First-principles data

DFT-r2SCAN predicts that Mg<sub>4</sub>Zr<sub>3</sub>N<sub>7</sub> (R3, rhombohedral) has a volume of 11 Å³ per atom.